When Eu_Ca in orthorhombic perovskite ZrCaS3 is calculated with r2SCAN with HSE06 band edges (remark: Its formation energy is below zero at every Fermi level, so either the crystal takes up this defect in bulk, or a competing phase that would limit it isn't listed), the donor level (+/0) above Ev is 0.82 eV and the donor level (+/0) below Ec is 1.21 eV. We ran r2SCAN on AgVTi2 (space group P4/mmm) and found that its CIELAB lightness L* is 79, its CIELAB a* is -1, its b* (CIELAB color) is 2 and its chroma (C*ab) is 2.